Simulation summary

Compound & Symmetry & Functional & Remark & Bulk over shear modulus & Longitudinal sound speed [km/s] & Transverse sound speed [km/s] & Mean sound speed [km/s] & Debye temperature [K] & Minimum lattice thermal conductivity [W/(m K)] \\
\hline
YRh$_{2}$Ga & R-3m & r2SCAN meta-GGA & metallic, and in good metals electrons carry most of the heat & 2.49 & 5.19 & 2.65 & 2.97 & 343 & 0.88 \\